Simulation summary

Within r2SCAN+U, CsCoPuCl6 (C2) is found to have an electrons per atom (filled shells, Cs 5p) of 6.0, a band centre from the valence band top (filled shells, Cs 5p) of -7.53 eV, an electrons per atom (filled shells, Co 3d) of 7.2, a band centre from the valence band top (filled shells, Co 3d) of -3.97 eV, an electrons per atom (filled shells, Pu 6d) of 1.7 and an electrons per atom (filled shells, Pu 5f) of 5.2.
Ni4Co2FeMn (Pmm2, #25) was studied in revTPSS, where its density of states within about 0.2 eV of the Fermi level equals 0.797 states/eV per atom, its spin polarisation near the Fermi level equals -38.92 % and its largest spin moment on one atom equals 3.284 μB.
Within r²SCAN, Rh4RuV (Cmmm, #65) is found to have a states at the Fermi level of 0.88 per eV per atom.
Within r2SCAN+rVV10, Y2RbCsS4 (P-6m2, #187) is found to have a mean Bader basin volume (Cs) of 34.7 Å³, a mean Bader basin volume (Rb) of 27.3 Å³, a mean Bader basin volume (Y) of 14.6 Å³ and a mean Bader basin volume (S) of 32.7 Å³.
Ni2Sc2Si (C2/c, #15) was studied in r²SCAN, where its states at the Fermi level equals 0.60 per eV per atom.
Within r²SCAN, InRhNb (Immm, #71) is found to have a resistivity times mean free path along worst axis of 21.8 ×10⁻¹⁶ Ω m².
Within r2SCAN+rVV10, the cubic AlP(110)/rhombohedral AlF3(10-14) interface is found to have a work of separation of 1.03 J/m², a shortest distance across of 1.80 Å and an interface dipole of -1.40 eV.
Within r²SCAN, Ti2GeWN6 (P2_1/c, #14) is found to have a density of 5.93 g/cm³, a cohesive energy of 5.96 eV/atom and a states at Fermi level of 0.12 per eV per atom.
Within r2SCAN+SOC, CB electrons in monoclinic YBO3 is found to have a Seebeck coefficient at 600 K (doping 1e+18 per cm³) of -736 μV/K, a Seebeck coefficient at 600 K (doping 1e+19 per cm³) of -538 μV/K, a Seebeck coefficient at 600 K (doping 1e+20 per cm³) of -341 μV/K and a Seebeck coefficient at 600 K (doping 1e+21 per cm³) of -155 μV/K.
Within r2SCAN+rVV10, Bi2Ba3 (R-3c, #167) is found to have a volume of 53 Å³ per atom.
Within BEEF-vdW, CuCaBaLiO4 (Pmmm, #47) (superlattice period 1 + 1) is found to have a hole mass (harmonic mean over directions) of 1.065 m_e.
Within r²SCAN, Fe3Y (R-3m, #166) is found to have a mean Bader charge (Y) of 1.50 e and a mean Bader charge (Fe) of -0.50 e.
Within r2SCAN+U, Co2Mn3Sn(PO4)6 (P1) is found to have an energy above hull of 41 meV/atom, a density of 3.72 g/cm³ and a formation energy with spin-orbit coupling of -2.194 eV/atom.
Within r²SCAN, FeNb (Pm-3m, #221) is found to have a reflectance (450 nm) of 53 %, a reflectance (550 nm) of 52 %, a reflectance (633 nm) of 52 % and a reflectance (650 nm) of 54 %.
Within r2SCAN+rVV10, Y2InP (R-3m) is found to have a states at the Fermi level of 0.43 per eV per atom.
Ru4Ag3Te8Cl3 (Pmn2_1, #31) (gap: own, wavelength: 365, period: 100, width: 30, height: 150) was studied in Meep, on r2SCAN, where its wire-grid extinction ratio at 365 nm equals 36.8 dB and its wire-grid transmittance at 365 nm equals 63 %.